Crystal  Symmetry  Theory  Result
Pt5 Sn1 Zn2  Pbam  DFT (r2SCAN)  zinc electric field gradient (V_zz) 2.38 ×10²¹ V/m²; (V_xx − V_yy)/V_zz at the Zn site 0.63; magnitude of the Zn quadrupole coupling constant 7.01 MHz; highest ν_NQR(Zn) 1.97 MHz; tin electric field gradient (V_zz) -10.9 ×10²¹ V/m²; (V_xx − V_yy)/V_zz at the Sn site 0.97
PrRhSn  P-62m  DFT (r2SCAN)  tin electric field gradient (V_zz) -8.45 ×10²¹ V/m²; (V_xx − V_yy)/V_zz at the Sn site 0.79